First-principles data

Calculations on cubic Cr3Ir (space group Pm-3n, cubic) with r2SCAN0 yield a unit cell volume (Z = 2) of 118.0 Å³ and a volume per atom of 14.75 Å³.
With MACE-MPA-0 (machine-learned potential), we obtain for tetragonal Fe2Ni9Pb (space group P4/mmm, tetragonal) a cell volume V (12 atoms) of 144.1 Å³.
With optB88-vdW, we obtain for NbRu3 (space group I4/mmm) a unit-cell volume (8 atoms) of 118.5 Å³.
Calculations on trirutile magnesium antimonate with r2SCAN+rVV10 yield a cell volume V of 200.3 Å³ and a number of formula units Z of 2.